{"formula": "Ta3W2Mo2", "sg": "Fmmm", "xc": "DFT-r2SCAN", "cell volume V (28 atoms) [Å³]": 465.0, "volume per atom [Å³]": 16.61}
{"formula": "3R-ZrCl2", "xc": "r2SCAN-L", "cell volume V (hexagonal axes, 9 atoms) [Å³]": 201.1}
{"formula": "Al4P3Sb", "sg": "Amm2", "xc": "PET-OMat-S (machine-learned potential)", "cell volume V [Å³]": 367.7, "number of atoms in the cell": 16}
{"formula": "Al2BN3", "sg": "Cmc21", "xc": "DFT-PBEsol", "cell volume V (24 atoms) [Å³]": 209.7}
{"formula": "HgMnSeTe", "sg": "P-4m2, no. 115", "xc": "DFT-PBEsol", "remark": "not the ground state", "cell volume V [Å³]": 233.4, "number of formula units Z": 2, "volume per atom [Å³]": 29.18}
{"formula": "HfNiPdAl", "sg": "P4/nmm, no. 129", "xc": "DFT-r2SCAN", "cell volume V [Å³]": 120.2, "number of formula units Z": 2, "volume per atom [Å³]": 15.02}
{"formula": "MoC", "sg": "P63/mmc, no. 194", "xc": "optB88-vdW", "cell volume V (Z = 2) [Å³]": 48.94}
{"formula": "half-Heusler HfNiSn", "xc": "vdW-DF-cx", "cell volume V (12 atoms) [Å³]": 222.9}